Computed values

| formula | symmetry | system | method | mean atomic volume [Å³ per atom] |
|---|---|---|---|---|
| ordered Ba0.5Ca0.5O | P4/mmm, #123 | - | PET-OMAD-S (machine-learned potential) | 17.8 |
| Na5HF4 | C2/m, #12 | (010) biaxial strain, ε = +0.5% | r2SCAN | 12.3 |
| Ag-Cu compound Ag7Cu | Fmmm, #69 | - | GFN1-xTB (tight binding) | 18.4 |
| K2GaI5 | I4mm | - | r²SCAN+rVV10 | 43.0 |